Computed values

## Hf2NbC2N in P3m1
PET-OMAD-S (machine-learned potential) results
conventional cell volume: 69.45 Å³
number of formula units Z: 1

## rutile germania in P4<sub>2</sub>/mnm
CHGNet 0.3.0 (machine-learned potential) results
conventional cell volume: 58.44 Å³
number of atoms in the cell: 6
volume per atom: 9.740 Å³

## monoclinic BClBrI in P2<sub>1</sub>/m
r2SCAN+D3(BJ) results
conventional cell volume (Z = 2): 262.3 Å³

## trigonal SrMn<sub>2</sub>F<sub>6</sub> in P-31m
r2SCAN+U results
conventional cell volume: 137.5 Å³
number of formula units Z: 1

## cubic CaMgLaGa in F-43m
PBEsol+D3 results
conventional cell volume (16 atoms): 417.2 Å³

## ZrHfSiGe in Pmm2
DFT-PBEsol results
conventional cell volume: 143.5 Å³
number of formula units Z: 2

## tetragonal MoRu<sub>5</sub>Al<sub>4</sub> in P4/mmm
revTPSS results
conventional cell volume (10 atoms): 135.0 Å³

## tetragonal LiBrF<sub>4</sub> in P4/nmm
r2SCAN+rVV10 results
conventional cell volume (12 atoms): 183.2 Å³